Calculated properties

* non-crystalline Si–Al–Zr–B–O–N (22.2 at.% Si, 12.5 at.% Al, 3.6 at.% Zr, 2 at.% B, 32.2 at.% O and 27.4 at.% N): r²SCAN+rVV10 (remark: a learned potential made the glass) density 3.111 g/cc, modulus of elasticity 150.274 GPa, mean number of nearest neighbours around a cation 4.213, average distance between bonded atoms 1.788 Å, formation energy E_f -2.127 eV atom⁻¹
* Cu6Au (R-3m): DFT (r2SCAN) (remark: elastically unstable) density 11 g/cc
* non-crystalline GeSiSe (atomic ratio Ge:Si:Se = 37:18:45): r²SCAN+rVV10 (remark: a learned potential made the glass) density 4.21 g/cc
* non-crystalline Si–P–B–O (19.7 at.% Si, 7.9 at.% P, 5.3 at.% B and 67.1 at.% O): r²SCAN+rVV10 (remark: a learned potential made the glass) density 2.314 g/cc, modulus of elasticity 57.583 GPa, mean number of nearest neighbours around a cation 3.890, average distance between bonded atoms 1.573 Å, formation energy E_f -2.704 eV atom⁻¹
* non-crystalline InGeSe3: r²SCAN+rVV10 (remark: a learned potential made the glass) density 5.021 g/cc, modulus of elasticity 27.2 GPa, average coordination number 3.20, average distance between bonded atoms 2.571 Å, formation energy E_f -0.375 eV atom⁻¹
* MnCo (Pm-3m): DFT (r2SCAN) density 8.25 g/cc, energy above the convex hull of competing phases 70 meV atom⁻¹, atomisation energy per atom 4.08 eV atom⁻¹, D(EF) 0.74 per eV per atom
* LaNbS4 (I4_1/a): DFT (r2SCAN) density 3.978 g/cc, ⟨dNN⟩ 2.404 Å, a 6.437 Å, c 14.51 Å, Nb-site bond length averaged over the 4 nearest neighbours 2.289 Å
* Mg2Be2ON2 (R-3m): DFT (r2SCAN) density 3.26 g/cc, energy above the convex hull of competing phases 3 meV atom⁻¹, atomisation energy per atom 5.06 eV atom⁻¹
* cesium bismuthide (Fm-3m): r²SCAN+rVV10 density 5.15 g/cc, energy above the convex hull of competing phases -107 meV atom⁻¹, atomisation energy per atom 1.76 eV atom⁻¹ [experiment: density 4.92 g/cm³ (β)]
* TlSbSe (Cm): r²SCAN+rVV10 density 6.983 g/cc, ⟨dNN⟩ 2.701 Å, a 14.76 Å, b-axis length 4.308 Å, c 6.486 Å, lattice angle β of the conventional cell 110.9 deg
* MoRu5Si4 (P4/mmm): DFT (r2SCAN) density 9.273 g/cc, ⟨dNN⟩ 2.501 Å, a 2.885 Å, c 15.36 Å, Mo-site bond length averaged over the 14 nearest neighbours 2.868 Å
* Cu2MoO5 (C2/m): DFT (r2SCAN) density 4.72 g/cc, energy above the convex hull of competing phases 31 meV atom⁻¹, atomisation energy per atom 4.85 eV atom⁻¹
* Ba6MgGa (I4/mmm): DFT (r2SCAN) density 3.66 g/cc
* Zn2Ga3Ge5 (P-3m1): DFT (r2SCAN) density 5.73 g/cc, energy above the convex hull of competing phases 51 meV atom⁻¹, atomisation energy per atom 3.03 eV atom⁻¹, D(EF) 0.16 per eV per atom
* MnCu4C2S2 (P-1): r²SCAN+rVV10 density 5.20 g/cc, energy above the convex hull of competing phases 93 meV atom⁻¹, atomisation energy per atom 4.84 eV atom⁻¹, D(EF) 0.21 per eV per atom
* GeAs2Se3 (P41212): r²SCAN+rVV10 density 4.52 g/cc, energy above the convex hull of competing phases 58 meV atom⁻¹, atomisation energy per atom 3.18 eV atom⁻¹